First-principles data

1. orthorhombic FeNiB2 (space group Amm2): r2SCAN meta-GGA conventional cell volume 63.68 Å³, number of atoms in the cell 8
2. Cd2Hg3S2Te3 (space group Cm): Stillinger-Weber (force field) conventional cell volume 598.9 Å³, number of formula units Z 2, volume per atom 29.95 Å³